Computed values

tetragonal holmium thiophosphate [I41/acd, no. 142] by r²SCAN+rVV10 → cell volume per atom 22.2 Å³/atom